Simulation summary

At the r²SCAN+rVV10 level, La4ZnTe3 in Cmmm shows an interband ε2 at 0.5 eV of 44, an interband ε2 at 0.75 eV of 32, an interband ε2 at 1 eV of 25, an interband ε2 at 1.25 eV of 17, an interband ε2 at 1.5 eV of 10 and an interband ε2 at 2 eV of 4.9.
According to r²SCAN, Sr2Cu2In in C2/c has an interband ε2 at 3 eV of 5.4 and an interband ε2 at 5 eV of 4.2.
According to r²SCAN, Ni2TiSn in P63/mmc has an interband ε2 at 3 eV of 20 and an interband ε2 at 5 eV of 8.4.
According to r²SCAN, YNi3Cu2 intermetallic in P6/mmm has an interband ε2 at 0.5 eV of 61, an interband ε2 at 0.75 eV of 75, an interband ε2 at 1 eV of 49, an interband ε2 at 1.25 eV of 37, an interband ε2 at 1.5 eV of 31 and an interband ε2 at 2 eV of 18.